Simulation summary

At the r²SCAN level, VFe4Al3 (P4/mmm, no. 123) shows an EFG Vzz (V) of 1.68 ×10²¹ V/m², a V-site field-gradient asymmetry parameter of 0.29, a magnitude of CQ(V) of 2.11 MHz and a highest pure quadrupole resonance frequency of vanadium of 0.448 MHz.
At the r2SCAN+rVV10 level, BiSbSe3 (Pnma, no. 62) shows an EFG Vzz (Bi) of 5.43 ×10²¹ V/m², a Bi-site field-gradient asymmetry parameter of 0.50, a magnitude of CQ(Bi) of 55.4 MHz, a highest pure quadrupole resonance frequency of bismuth of 9.05 MHz, an EFG Vzz (Sb) of -14.6 ×10²¹ V/m² and a Sb-site field-gradient asymmetry parameter of 0.13.
At the r²SCAN level, YNiZn3 (P21/m) shows an EFG Vzz (Y) of -6.52 ×10²¹ V/m², an Y-site field-gradient asymmetry parameter of 0.81, an EFG Vzz (Ni) of 1.27 ×10²¹ V/m², a Ni-site field-gradient asymmetry parameter of 0.78, a magnitude of CQ(Ni) of 4.96 MHz and a highest pure quadrupole resonance frequency of nickel of 2.72 MHz.
At the r²SCAN level, ScIr2PdB (P4/mmm, no. 123) shows an EFG Vzz (B) of 0.80 ×10²¹ V/m², a B-site field-gradient asymmetry parameter of 0.00, a magnitude of CQ(B) of 0.782 MHz and a highest pure quadrupole resonance frequency of boron of 0.391 MHz.